Q: What does r2SCAN give for La2Pd6GeB (R-3m)?
A: The real permittivity ε′ at 633 nm is 1.9 and the imaginary dielectric function ε2(633 nm) is 17.

Q: What does r2SCAN give for SrAuZn2Al (I4mm)?
A: The real permittivity ε′ at 633 nm is -20 and the imaginary dielectric function ε2(633 nm) is 19.

Q: What does r2SCAN give for AlGa3PdNi3 (R3, #146)?
A: The real permittivity ε′ at 633 nm is 3.6 and the imaginary dielectric function ε2(633 nm) is 21.

Task: estimate the r2SCAN result for ZrPd6Pt2 (C2/m).
Answer: real permittivity ε′ at 633 nm -9.6 and imaginary dielectric function ε2(633 nm) 23

Q: What does r2SCAN give for ZnAl5 (Cm)?
A: The real permittivity ε′ at 633 nm is -61 and the imaginary dielectric function ε2(633 nm) is 17.

Q: What does r2SCAN give for Sc3Ir4Zn (R-3m)?
A: The real permittivity ε′ at 633 nm is -5.1 and the imaginary dielectric function ε2(633 nm) is 16.

Task: estimate the r2SCAN result for In3SeS3 (I-43m, #217).
Answer: real permittivity ε′ at 633 nm 6.5 and imaginary dielectric function ε2(633 nm) 0.71

Task: estimate the r2SCAN result for Fe2BaH6 (P6/mmm, #191).
Answer: real permittivity ε′ at 633 nm 2.7 and imaginary dielectric function ε2(633 nm) 4.8

Q: What does r2SCAN give for InPt6Mo (P4/mmm, #123)?
A: The real permittivity ε′ at 633 nm is 6.5 and the imaginary dielectric function ε2(633 nm) is 41.

Q: What does r2SCAN give for ZnZr2 (Cmcm, #63)?
A: The real permittivity ε′ at 633 nm is -3.3 and the imaginary dielectric function ε2(633 nm) is 21.

Task: estimate the r2SCAN result for Sr2Cu6Ge2P3 (I4/mmm).
Answer: real permittivity ε′ at 633 nm 5.0 and imaginary dielectric function ε2(633 nm) 11

Q: What does r2SCAN give for Al2Cu3PdHf2 (P3m1, #156)?
A: The real permittivity ε′ at 633 nm is 6.5 and the imaginary dielectric function ε2(633 nm) is 19.

Q: What does r2SCAN give for NbTi4C4 (I4/m, #87)?
A: The real permittivity ε′ at 633 nm is 0.86 and the imaginary dielectric function ε2(633 nm) is 24.

Q: What does r2SCAN give for GaNi4La2Ge3 (P-4m2, #115)?
A: The real permittivity ε′ at 633 nm is -2.9 and the imaginary dielectric function ε2(633 nm) is 13.

Task: estimate the r2SCAN result for Sn4Zn (I4/mmm, #139).
Answer: real permittivity ε′ at 633 nm -32 and imaginary dielectric function ε2(633 nm) 11

Task: estimate the r2SCAN result for CuCa2Si (Amm2, #38).
Answer: real permittivity ε′ at 633 nm 2.6 and imaginary dielectric function ε2(633 nm) 11

Task: estimate the r2SCAN result for Zn3PtIr2Y2La (Amm2, #38).
Answer: real permittivity ε′ at 633 nm -4.5 and imaginary dielectric function ε2(633 nm) 20

Q: What does r2SCAN give for ZnCu2RuY4 (R-3m, #166)?
A: The real permittivity ε′ at 633 nm is -1.3 and the imaginary dielectric function ε2(633 nm) is 14.

Q: What does r2SCAN give for PtNi2Si2 (P4/mbm, #127)?
A: The real permittivity ε′ at 633 nm is 7.8 and the imaginary dielectric function ε2(633 nm) is 19.

Q: What does r2SCAN give for CaIrAs (P213)?
A: The real permittivity ε′ at 633 nm is 10 and the imaginary dielectric function ε2(633 nm) is 17.

Task: estimate the r2SCAN result for Ga2Cu9Ca3 (Immm, #71).
Answer: real permittivity ε′ at 633 nm -8.9 and imaginary dielectric function ε2(633 nm) 9.8

Task: estimate the r²SCAN+rVV10 result for IrSrSb2 (Immm, #71).
Answer: real permittivity ε′ at 633 nm 4.9 and imaginary dielectric function ε2(633 nm) 13

Task: estimate the r2SCAN result for CoFe4B2P (I4/mcm, #140).
Answer: imaginary dielectric function ε2(633 nm) 18

Q: What does r2SCAN give for Al3GaNi2 (P-4m2, #115)?
A: The real permittivity ε′ at 633 nm is -7.8 and the imaginary dielectric function ε2(633 nm) is 6.5.